DFT results

r2SCAN+rVV10 predicts that AuGaSe2 (space group P42/m) (at 300 K) has a lattice thermal conductivity (kL) of 2.5 W m-1 K-1, an isotopically pure κph of 2.5 W m-1 K-1, a lattice thermal conductivity including grain-boundary scattering (100 nm grains) of 1.8 W m-1 K-1, a thermal diffusivity due to phonons of 1.8 mm²/s, a CV/V of 1.38 MJ/(m³ K) and a heat-capacity-weighted relative anharmonic linewidth (% of phonon frequency) of 1.5.